First-principles data

[r2SCAN+U] FeYSb₂O₆ in P3̄1c, No. 163: unit cell volume = 345.8 Å³, number of atoms in the cell = 20
[r2SCAN+D3(BJ)] ReMoW₂S₈ in P6̄m2, No. 187: unit cell volume = 214.9 Å³, number of formula units Z = 1
[r2SCAN+rVV10] Tl₅O₂I in P2₁/m, No. 11: unit cell volume = 435.4 Å³, number of formula units Z = 2
[r2SCAN meta-GGA] Gd₂B₄O₉ in P1̄, No. 2: unit cell volume = 283.5 Å³, number of formula units Z = 2